Calculated properties

1. Nb2CuC (space group P63/mmc): r2SCAN density of states within about 0.2 eV of the Fermi level 0.644 states/eV per atom
2. Hf6CO2 (space group P-31m): HISS density of states within about 0.2 eV of the Fermi level 0.520 states/eV per atom
3. Ti2Ni3Al (space group No. 123), using the Ti2Ru3Al cell parameters: MS-PBEl density of states within about 0.2 eV of the Fermi level 0.982 states/eV per atom
4. NbGe (space group No. 71), -0.75% [100] uniaxial strain: r2SCAN density of states within about 0.2 eV of the Fermi level 0.267 states/eV per atom, mean Fermi velocity 3.503 10⁵ m/s, energy relative to the unstrained cell 0.538 meV/atom, uniaxial stress, positive in tension -1.139 GPa
5. RuIrGa2 (space group No. 123): LAK density of states within about 0.2 eV of the Fermi level 0.283 states/eV per atom
6. CaInF6 (space group No. 225), (001) in-plane biaxial strain of +3%: r2SCAN (remark: doubtful: the average over energy may be far from the value at the Fermi level itself, and can even change the other way) density of states within about 0.2 eV of the Fermi level 1.819 states/eV per atom
7. Zr4C3O (space group R-3m): PBEsol density of states within about 0.2 eV of the Fermi level 0.328 states/eV per atom
8. Ge3S4Te2 (space group No. 164), using the Hf3S4Te2 cell parameters: LDA (VWN) density of states within about 0.2 eV of the Fermi level 0.677 states/eV per atom